First-principles data

Al1 Au1 O4 Si1 (R3c) by r²SCAN => maximum thickness-mode coupling k_t² for longitudinal bulk acoustic waves 2.7 %, piezoelectric charge coefficient d33 along the direction of its maximum 5.5 pC/N, maximum longitudinal piezoelectric constant e33 0.41 C/m², largest thin-film transverse piezoelectric coefficient e31,f 0.34 C/m², highest longitudinal piezoelectric g constant 111.4 mV m/N, maximum energy harvesting figure of merit e31,f²/ε 2.7 GPa